hexagonal La<sub>2</sub>AuZnSi<sub>2</sub> (lanthanum gold zinc silicide) [P-6m2] was studied in vdW-DF-C09, where its unit cell volume equals 135.1 Å³ and its number of atoms in the cell equals 6. Within SevenNet-0+D3(BJ) (machine-learned potential), monoclinic Ga<sub>3</sub>In<sub>3</sub>S<sub>2</sub>Se<sub>4</sub> [Cm] is found to have a unit-cell volume of 625.3 Å³ and a number of atoms in the cell of 24. KMnAsCl6 [P312] was studied in r2SCAN+U+rVV10, where its volume of the unit cell (9 atoms) equals 246.7 Å³ and its volume per atom equals 27.41 Å³. SnAl2GeP4 [Fmm2] was studied in PBEsol, where its unit cell volume equals 662.1 Å³, its number of formula units Z equals 4 and its volume per atom equals 20.69 Å³. triclinic AlBCu<sub>2</sub>S<sub>4</sub> [P1] was studied in r2SCAN, where its unit cell volume equals 261.2 Å³ and its number of atoms in the cell equals 16. Within rev-vdW-DF2, orthorhombic SnW<sub>3</sub>Se<sub>8</sub> (tin tungsten selenide) [Imm2] is found to have a cell volume (24 atoms) of 532.4 Å³. Within r2SCAN+rVV10, K3RbCs2H6 [#12] is found to have a cell volume (24 atoms) of 616.3 Å³. Ti4AgAl5 [P4/mmm] was studied in PET-MAD-S 1.6 (machine-learned potential), where its volume of the conventional unit cell (10 atoms) equals 161.1 Å³. tetragonal NiPdAl<sub>2</sub> intermetallic [P4/mmm] was studied in r2SCAN, where its cell volume V (4 atoms) equals 51.92 Å³. cubic Ti<sub>7</sub>TaC<sub>8</sub> (titanium tantalum carbide) [Fm-3m] was studied in r2SCAN, where its volume of the unit cell (64 atoms) equals 656.6 Å³ and its volume per atom equals 10.26 Å³. ZnCdO2 [Cm] was studied in r2SCAN+SOC, where its unit-cell volume equals 332.0 Å³ and its number of atoms in the cell equals 24. Within HSE06, KCdSb [P63/mmc] is found to have a cell volume (Z = 2) of 211.2 Å³. cubic AcCd intermetallic [Pm-3m] was studied in r2SCAN, where its cell volume V (Z = 1) equals 67.62 Å³. Within PBEsol, NaAuSnSe2 [P2/c] is found to have a cell volume V of 262.6 Å³ and a number of formula units Z of 2. Within PBE, tetragonal Li<sub>3</sub>Al intermetallic [I4/mmm] is found to have a unit cell volume of 136.2 Å³ and a number of atoms in the cell of 8. Within r2SCAN, CsNb3Sn5 [P6/mmm] is found to have a unit-cell volume of 279.2 Å³ and a number of atoms in the cell of 9. Within HSE06, trigonal Na<sub>2</sub>LaAgI<sub>6</sub> (sodium lanthanum silver iodide) [P-3m1] is found to have a unit-cell volume (Z = 1) of 593.8 Å³. orthorhombic Ag<sub>3</sub>Sb (silver antimonide) [Pmm2] was studied in r2SCAN, where its volume of the conventional unit cell equals 78.72 Å³ and its number of formula units Z equals 1. orthorhombic ZrTaV<sub>2</sub>Si<sub>4</sub> (zirconium tantalum vanadium silicide) [Pmmm] was studied in PBEsol, where its volume of the unit cell (8 atoms) equals 117.1 Å³. Within HSE06+D3, rhombohedral BrHSeZr [R3m] is found to have a cell volume (hexagonal axes, Z = 3) of 229.5 Å³. orthorhombic Ta<sub>5</sub>Ru<sub>3</sub> intermetallic [Cmmm] was studied in HSE06, where its conventional cell volume equals 256.9 Å³ and its number of atoms in the cell equals 16. Within r2SCAN, Nb5GaGe2 [I4/mcm] is found to have a volume of the conventional unit cell (Z = 4) of 540.5 Å³. orthorhombic Nb<sub>3</sub>V<sub>2</sub>Zn intermetallic [Cmmm] was studied in HSE06 (remark: doubtful: it relaxed to a cell whose proportions differ from the given one's by over 8%), where its unit cell volume equals 190.5 Å³ and its number of formula units Z equals 2. tetragonal ordered Sr<sub>0.5</sub>Ca<sub>0.5</sub>F<sub>2</sub> [P4/mmm] was studied in r2SCAN, where its unit cell volume (6 atoms) equals 88.69 Å³.